Calculated properties

At the r2SCAN+rVV10 shifted to the HSE06 gap level, C11H6F5NO2 in P-1 shows a long-wavelength refractive index of 1.74, an optical permittivity ε_opt of 3.03, a refractive index n (λ = 589 nm) of 1.81, a birefringence Δn at long wavelengths of 0.507, a 589 nm birefringence of 0.621 and a V-number of 13.
According to r2SCAN+rVV10 shifted to the HSE06 gap, C26H32N2NiO2S4 in P-1 has a long-wavelength refractive index of 1.79, an optical permittivity ε_opt of 3.19, a refractive index n (λ = 589 nm) of 1.83, a birefringence Δn at long wavelengths of 0.314, a 589 nm birefringence of 0.359 and a V-number of 22.
At the r2SCAN+rVV10 shifted to the HSE06 gap level, C3H5LiO2 in P21/c shows a long-wavelength refractive index of 1.53, an optical permittivity ε_opt of 2.33, a refractive index n (λ = 589 nm) of 1.54, a birefringence Δn at long wavelengths of 0.099, a 589 nm birefringence of 0.105 and a V-number of 66.
At the r2SCAN+rVV10 shifted to the HSE06 gap level, K2AgRhCl6 in P-3m1 shows a long-wavelength refractive index of 1.84, an optical permittivity ε_opt of 3.39, a refractive index n (λ = 589 nm) of 1.90, a birefringence Δn at long wavelengths of 0.030, a 589 nm birefringence of 0.032 and a V-number of 19.
According to r2SCAN shifted to the HSE06 gap, Rb3LaV2O8 in P21/m has a long-wavelength refractive index of 1.85, an optical permittivity ε_opt of 3.43, a refractive index n (λ = 589 nm) of 1.89, a birefringence Δn at long wavelengths of 0.015, a 589 nm birefringence of 0.016 and a V-number of 32.
According to r2SCAN shifted to the HSE06 gap with spin–orbit coupling, Ce2N2Te in I4/mmm has a long-wavelength refractive index of 3.49, an optical permittivity ε_opt of 12.2, a refractive index n (λ = 589 nm) of 4.07, a birefringence Δn at long wavelengths of 0.291, a 589 nm birefringence of 0.030 and a direct absorption onset at α = 1 μm⁻¹ of 1.30 eV.
According to r2SCAN shifted to the HSE06 gap, LiTmO2 in Pnma has a long-wavelength refractive index of 1.82, an optical permittivity ε_opt of 3.32, a refractive index n (λ = 589 nm) of 1.85, a birefringence Δn at long wavelengths of 0.063, a 589 nm birefringence of 0.067 and a V-number of 49.
According to r2SCAN+U shifted to the HSE06 gap, VBO3 in P21/m has a long-wavelength refractive index of 1.97, an optical permittivity ε_opt of 3.88, a refractive index n (λ = 589 nm) of 2.04, a birefringence Δn at long wavelengths of 0.167, a 589 nm birefringence of 0.219 and a V-number of 15.
According to r2SCAN+rVV10 shifted to the HSE06 gap, PON9 in P21/c has a long-wavelength refractive index of 1.81, an optical permittivity ε_opt of 3.27, a refractive index n (λ = 589 nm) of 1.85, a birefringence Δn at long wavelengths of 0.317, a 589 nm birefringence of 0.346 and a V-number of 29.
According to r2SCAN+rVV10 shifted to the HSE06 gap, Tl3U2NpTe6 in C2/m has a long-wavelength refractive index of 3.34, an optical permittivity ε_opt of 11.2, a refractive index n (λ = 589 nm) of 2.96, a birefringence Δn at long wavelengths of 0.694, a 589 nm birefringence of 0.625 and a direct absorption onset at α = 1 μm⁻¹ of 1.12 eV.
According to r2SCAN+rVV10 shifted to the HSE06 gap, Rb3La2NdTe6 in C2/m has a long-wavelength refractive index of 2.43, an optical permittivity ε_opt of 5.91, a refractive index n (λ = 589 nm) of 2.72, a birefringence Δn at long wavelengths of 0.152, a 589 nm birefringence of 0.264 and a direct absorption onset at α = 1 μm⁻¹ of 2.71 eV.
According to r2SCAN shifted to the HSE06 gap, ScPaVO6 in C2 has a long-wavelength refractive index of 2.19, an optical permittivity ε_opt of 4.79, a refractive index n (λ = 589 nm) of 2.27, a birefringence Δn at long wavelengths of 0.080, a 589 nm birefringence of 0.096 and a V-number of 15.
According to r2SCAN+U shifted to the HSE06 gap, Sr5Cr3O12F in P21 has a long-wavelength refractive index of 1.88, an optical permittivity ε_opt of 3.53, a refractive index n (λ = 589 nm) of 1.97, a birefringence Δn at long wavelengths of 0.016, a 589 nm birefringence of 0.029 and a direct absorption onset at α = 1 μm⁻¹ of 2.34 eV.
At the r2SCAN+rVV10 shifted to the HSE06 gap level, C18H14FNO3S in P-1 shows a long-wavelength refractive index of 1.77, an optical permittivity ε_opt of 3.12, a refractive index n (λ = 589 nm) of 1.81, a birefringence Δn at long wavelengths of 0.164, a 589 nm birefringence of 0.180 and a V-number of 24.
At the r2SCAN+rVV10 shifted to the HSE06 gap level, C24H28N2 in P-1 shows a long-wavelength refractive index of 1.84, an optical permittivity ε_opt of 3.39, a refractive index n (λ = 589 nm) of 1.97, a birefringence Δn at long wavelengths of 0.458, a 589 nm birefringence of 0.590 and a direct absorption onset at α = 1 μm⁻¹ of 2.52 eV.
At the r2SCAN shifted to the HSE06 gap level, K2BeS2 in Ibam shows a long-wavelength refractive index of 1.91, an optical permittivity ε_opt of 3.65, a refractive index n (λ = 589 nm) of 1.96, a birefringence Δn at long wavelengths of 0.048, a 589 nm birefringence of 0.052 and a V-number of 24.
At the r2SCAN shifted to the HSE06 gap level, YAsO3 in P21/m shows a long-wavelength refractive index of 2.12, an optical permittivity ε_opt of 4.48, a refractive index n (λ = 589 nm) of 2.17, a birefringence Δn at long wavelengths of 0.064, a 589 nm birefringence of 0.073 and a V-number of 27.
According to r2SCAN shifted to the HSE06 gap, Li5S2Cl in P21/c has a long-wavelength refractive index of 1.85, an optical permittivity ε_opt of 3.43, a refractive index n (λ = 589 nm) of 1.89, a birefringence Δn at long wavelengths of 0.010, a 589 nm birefringence of 0.012 and a V-number of 29.
According to r2SCAN shifted to the HSE06 gap, Cu2CdSiTeS3 in Cm has a long-wavelength refractive index of 2.67, an optical permittivity ε_opt of 7.11, a refractive index n (λ = 589 nm) of 2.94, a birefringence Δn at long wavelengths of 0.104, a 589 nm birefringence of 0.179 and a direct absorption onset at α = 1 μm⁻¹ of 1.92 eV.
According to r2SCAN+U shifted to the HSE06 gap, SrCoAsO6 in P312 has a long-wavelength refractive index of 2.39, an optical permittivity ε_opt of 5.72, a refractive index n (λ = 589 nm) of 2.88, a birefringence Δn at long wavelengths of 0.325, a 589 nm birefringence of 0.662 and a direct absorption onset at α = 1 μm⁻¹ of 2.24 eV.
At the r2SCAN+U shifted to the HSE06 gap level, Cs2NaTi3F12 in R-3m shows a long-wavelength refractive index of 1.48, an optical permittivity ε_opt of 2.20, a refractive index n (λ = 589 nm) of 1.49, a birefringence Δn at long wavelengths of 0.048, a 589 nm birefringence of 0.050 and a V-number of 61.
According to r2SCAN+rVV10 shifted to the HSE06 gap, Y2GeAt2 in R-3m has a long-wavelength refractive index of 3.28, an optical permittivity ε_opt of 10.8, a refractive index n (λ = 589 nm) of 2.75, a birefringence Δn at long wavelengths of 0.588, a 589 nm birefringence of 0.804 and a direct absorption onset at α = 1 μm⁻¹ of 1.05 eV.
At the r2SCAN+rVV10 shifted to the HSE06 gap level, Cs2ZnGeCl6 in Fm-3m shows a long-wavelength refractive index of 2.00, an optical permittivity ε_opt of 4.01, a refractive index n (λ = 589 nm) of 2.09, a V-number of 14, a direct absorption onset at α = 1 μm⁻¹ of 3.60 eV and a computed absorption onset relative to the band gap of 0.86 eV.
According to r2SCAN+rVV10 shifted to the HSE06 gap, Ra2CuCl6 in P21/c has a long-wavelength refractive index of 1.76, an optical permittivity ε_opt of 3.11, a refractive index n (λ = 589 nm) of 1.80, a birefringence Δn at long wavelengths of 0.065, a 589 nm birefringence of 0.083 and a V-number of 23.